Simulation summary

compound	space group	method	wavelength of the dip in reflectivity [nm]	reflectance at the local minimum of the reflection spectrum [%]
Au4PdIr3La8	R-3m	DFT-r2SCAN	480	33
Ca3PtAl3Ge2	P-62m	DFT-r2SCAN	450	43
V5Mo4Re	P4/mmm	DFT-r2SCAN	440	54
NbSe3	Cmcm	r2SCAN+rVV10	500	31
Y2SrGe2	P4/mbm	DFT-r2SCAN	520	44
InSc3CN	P-3m1	DFT-r2SCAN	460	33
Zn3MgBa4	P4/mmm	DFT-r2SCAN	670	47
ScBaP	P4/nmm	r2SCAN+rVV10	690	21
ScPdAu6	C2/m	DFT-r2SCAN	570	49
Ga3Ir2Ca2	C2/m	DFT-r2SCAN	420	39
Zn2NiLa	Cmcm	DFT-r2SCAN	700	53
Sc3AlSi2	Immm	DFT-r2SCAN	510	41
Ni2Sc2Si	Immm	DFT-r2SCAN	550	45
In3Pd2NiY3	P-62m	DFT-r2SCAN	660	47
InAu2Sr	R-3m	DFT-r2SCAN	440	31
AlGaPdBa	R3m	DFT-r2SCAN	420	28
Os2CaP2	I4/mmm	DFT-r2SCAN	660	31
Rh3In2Sn	P-3m1	DFT-r2SCAN	720	42
Ca3Y5Se8	R-3m	DFT-r2SCAN	510	5
Ni2CeGe2	I4/mmm	DFT-r2SCAN	500	35
TiAg3Te4	P-43m	r2SCAN+rVV10	460	21
Y2HfIr4Ga3	P-4m2	DFT-r2SCAN	530	45
ScNiIn5	P4/mmm	DFT-r2SCAN	430	59
La2Pd6Al	R-3m	DFT-r2SCAN	700	45
Cu4TiZr	P4/mmm	DFT-r2SCAN	400	43
Sn4Au6CaSr3	R-3m	DFT-r2SCAN	500	54
ScCu2Sb2O4Se2	I4/mmm	r2SCAN+rVV10	500	27
Ba2YSe3	C2/m	r2SCAN+rVV10	730	2
Al6Ga2Rh	P-62m	DFT-r2SCAN	450	68
CdZr3H	Pm-3m	DFT-r2SCAN	460	42
NaLiSn2S4	Fmm2	DFT-r2SCAN	460	20
Ga2CuNiCa	I-4m2	DFT-r2SCAN	630	51